Q: What does r2SCAN+rVV10 give for CeCoSi in P4/nmm, no. 129?
A: The total spin moment per formula unit is 1.26 μB.

Task: estimate the r2SCAN+rVV10 result for SnBiAsTe in P3m1, no. 156.
Answer: magnetic moment 0.00 μB per formula unit

Task: estimate the GGA-PBE result for La2CrRhO6 in I4/m.
Answer: total magnetic moment 3.0 μB/formula unit

Task: estimate the HSE06 hybrid DFT result for Sc₂OSe₂ in C2/m, no. 12.
Answer: total spin moment per formula unit 0.00 μB

Q: What does r2SCAN meta-GGA give for Zr3NiGa3 in C2/m?
A: The net magnetic moment is 0.00 μB per formula unit.

Q: What does GGA-PBE give for Sc₂Pt in I4/mcm, no. 140?
A: The net moment per formula unit is 0.00 μB.

Task: estimate the GGA-PBE result for rock-salt chromium mononitride (remark: not the ground state).
Answer: total magnetic moment 2.45 μB per formula unit

Q: What does r2SCAN+rVV10 give for Mg₄TeSe₃ in Pmn2₁, no. 31?
A: The magnetic moment is 0.00 μB per formula unit.

Task: estimate the GGA-PBEsol result for epsilon-FeSi in P213.
Answer: total magnetic moment 0.00 μB/formula unit

Task: estimate the r2SCAN+rVV10 result for HgCd₄S₅ in R3m, no. 160.
Answer: net magnetic moment 0.00 μB per formula unit

Q: What does r2SCAN meta-GGA give for Li₂BaCdBi₂ in Amm2, no. 38?
A: The total spin moment per formula unit is 0.00 μB.

Q: What does r2SCANh give for Ta2VO6 in P42/mnm?
A: The net magnetic moment is 0.00 μB per formula unit.

Q: What does GGA-PBEsol give for Na2HgMnCl6 in R3 (remark: another spin order may be lower)?
A: The magnetic moment per formula unit is 5.0 μB.

Task: estimate the r2SCAN meta-GGA result for Ba2MoN2 in Ibam (remark: the magnetic order is undecided).
Answer: magnetic moment per formula unit 0.38 μB

Task: estimate the r2SCAN+rVV10 result for SrBeSi in P63/mmc.
Answer: magnetic moment 0.00 μB per formula unit

Q: What does r2SCAN meta-GGA give for BaLuSnS in Cmcm, no. 63?
A: The magnetic moment is 0.00 μB per formula unit.

Task: estimate the r2SCAN meta-GGA result for CaCo5P3 in Cmcm.
Answer: magnetic moment per formula unit 0.00 μB

Task: estimate the GGA-PBE result for KNbSe₂ in P6₃/mmc, no. 194.
Answer: net moment 0.00 μB/formula unit

Q: What does r2SCAN meta-GGA give for Fe₇Co in Pmmm, no. 47?
A: The magnetic moment per formula unit is 20.37 μB.

Task: estimate the HSE06 hybrid DFT result for Co₆PtNi₂ in P3̄m1, no. 164 (remark: doubtful: the run may have ended in a false, metastable or unconverged electronic or spin state; another spin order may be lower).
Answer: total magnetic moment 13.79 μB/formula unit

Q: What does r2SCAN meta-GGA give for Er6Ge2SiS14 in P3 (remark: 4f moments left out)?
A: The magnetic moment is 0.00 μB per formula unit.

Q: What does GGA-PBEsol give for Hf₄TaN₄ in I4/m, no. 87?
A: The magnetic moment per formula unit is 0.00 μB.

Q: What does r2SCAN meta-GGA give for strontium dithionate (SrS₂O₆) in R3̄, no. 148?
A: The total magnetization per formula unit is 0.00 Bohr magnetons.

Task: estimate the r2SCAN meta-GGA result for Na₂(BH₄)(NH₂) in Pmma, no. 51.
Answer: net moment per formula unit 0.00 μB